## Mg2CdZnSeS3 (Pm, #6)
PBEsol results
electron effective mass: 0.19 mₑ

## Cs3Tb2YTe6 (C2/m)
r2SCAN+rVV10 results
electron effective mass: 0.46 mₑ

## Cs2KBiF6 (Fm-3m)
r2SCAN results
electron effective mass: 1.80 mₑ

## GaAl2As3 (Cmc21)
HSEsol results
electron effective mass: 0.29 mₑ

## BaScLiTe3 (P21/m, #11)
r2SCAN results
electron effective mass: 0.53 mₑ

## C8H2Br4S2 (C2/c, #15)
r2SCAN+rVV10 results
electron effective mass: 1.60 mₑ

## Mg3PtO2(BO3)2 (C2/m)
r2SCAN results
electron effective mass: 9.20 mₑ

## RbK(OH)Br (P21/m, #11)
r2SCAN+rVV10 results
electron effective mass: 0.42 mₑ

## Rb2CdGeSe4 (I-4)
HSE06 results
electron effective mass: 0.31 mₑ

## CdZn4STe4 (I-4, #82)
HLE16 results
electron effective mass: 0.17 mₑ

## montroydite (HgO) (Pnma), -0.8% biaxial strain in the (010) plane
LMBJ results
electron effective mass: 1.27 mₑ

## KTlAu2I4 (I222), -2.4% biaxial strain in the (010) plane
HSE06 results
electron effective mass: 0.71 mₑ

## Sr4TeSe3 (Pmmm, #47)
r2SCAN results
remark: doubtful
electron effective mass: 0.39 mₑ

## CsBH2F2 (P-4m2, #115), Pmm2-ordered, unlike-pair fraction 67%
r2SCAN results
electron effective mass: 0.85 mₑ

## NaCaIrH6 (P4/nmm, #129), -0.8% equibiaxial strain in (001)
mBJ results
electron effective mass: 0.69 mₑ

## Rb2BaNpTe4 (P2/m, #10)
r2SCAN+rVV10 results
electron effective mass: 5.60 mₑ

## Rb2LiAgThO4 (Cm, #8)
r2SCAN results
electron effective mass: 0.73 mₑ

## LaHBrCl (R3m)
r2SCAN+rVV10 results
electron effective mass: 5.30 mₑ

## CSe2 (P42/mnm, #136), +1.5% shear, axes [110] and [001]
PBEsol+D3 results
electron effective mass: 0.83 mₑ

## SO2 (Aea2, #41), +2% [010] uniaxial strain
rev-vdW-DF2 results
electron effective mass: 2.59 mₑ

## Yb4Sb2O (I4/mmm)
PBEsol results
electron effective mass: 0.12 mₑ

## C6H4ClNO2 (P-1), at 1.5 GPa
HISS results
electron effective mass: 1.21 mₑ

## HoBi2O4Cl (P4/mmm)
r2SCAN results
electron effective mass: 0.29 mₑ

## In2GeF6 (P-3m1)
r2SCAN results
electron effective mass: 0.52 mₑ

## Ag2TiWO6 (R3, #146)
r2SCAN results
electron effective mass: 1.79 mₑ

## MgBe2As2 (P-3m1, #164)
r2SCAN results
electron effective mass: 0.31 mₑ

## RbMgN3O6 (R3, #146)
PBEsol results
electron effective mass: 3.38 mₑ

## MgTi2O4 (I41/a, #88)
r2SCAN+U results
electron effective mass: 1.30 mₑ

## Li4Ge9O20 (C2, #5)
r2SCAN results
electron effective mass: 0.41 mₑ

## KCoBr2F (P21/m, #11)
r2SCAN+U+rVV10 results
electron effective mass: 29.00 mₑ

## CdMnBr4 (P2/m, #10)
r2SCAN+U+rVV10 results
electron effective mass: 0.38 mₑ

## PbV2O6 (P-31m)
HSE12s results
remark: doubtful
electron effective mass: 1.78 mₑ